Computed values

| Compound | Symmetry | Case | Method | Remark | Result | measured |
|---|---|---|---|---|---|---|
| BaIr3Ga2 | P6/mmm | - | DFT-r2SCAN | - | shortest Ir–Ga distance 2.54 angstrom; shortest Ba–Ga distance 3.31 angstrom | - |
| Co₆C₉Te₈ | #164 | - | DFT-r2SCAN | the magnetic order is undecided | max. atomic moment 1.32 μB; magnetization 0.00 T; magnitude of the spin polarisation P at the Fermi energy 0.00 % | - |
| TiMnSi | #189 | - | DFT-r2SCAN | - | calculated density 5.08 g/cm3; energy relative to competing phases -92 meV atom⁻¹; cohesive energy (E_coh) 4.86 eV per atom; electronic DOS g(E_F) 0.44 per eV per atom | - |
| C₁₀H₈Br₂Cl₂N₂Pt | #2 | at 2 GPa | optB88-vdW | - | theoretical bandgap energy 1.61 eV | - |
| Ba3Tl4Sb4 | Immm | 121Sb Mössbauer spectrum | r²SCAN+rVV10 | - | ⟨δ⟩ relative to InSb -0.71 mm/s | - |
| MnInCr₂O₆ | #1 | - | r²SCAN+U | - | average on-site harmonic force constant for manganese 282 N/m; average on-site harmonic force constant for indium 278 N/m; average on-site harmonic force constant for chromium 343 N/m; average on-site harmonic force constant for oxygen 216 N/m | - |
| CaPb(CO₃)₂ | #148 | - | r²SCAN shifted to the HSE06 gap | - | n_∞ 1.78; clamped-ion dielectric permittivity ε(∞) 3.18; index of refraction n for 589 nm light 1.81; long-wavelength birefringence 0.179; birefringence at 589 nm 0.192; Abbe number 37 | - |
| La₃Pt₂Au₄ | #12 | - | DFT-r2SCAN | - | reflectivity at 450 nm 43 %; reflectivity at 550 nm 38 %; reflectivity at 633 nm 43 %; reflectivity at 650 nm 45 % | - |
| CaCuSn | P-6m2 | - | DFT-r2SCAN | - | wavelength of the dip in reflectivity 600 nm; reflectance at the local minimum of the reflection spectrum 40 % | - |
| cubic BaSnO₃ | - | - | DFT-r2SCAN | - | absolute Raman scattering efficiency of the strongest line 0 ×10⁻⁹ per cm per sr; total Raman scattering efficiency 0 ×10⁻⁹ per cm per sr; average electronic contribution to the dielectric constant 4.35 | electronic permittivity = 3.3 (single crystal, 298 K, flux-grown) |
| Sb₂Te₃ | #164 | T/K = 300 | r²SCAN+rVV10 | - | heat-carrier mean free path (median) 18 nm; thermal-conductivity-weighted median phonon group velocity 1.4 km s⁻¹; κ-weighted median phonon relaxation time 13 ps | - |
| Nb4Mn8Sn3Ge | Pm-3m | (100) surface | DFT-r2SCAN | - | surface formation energy 1.47 J/m^2 | - |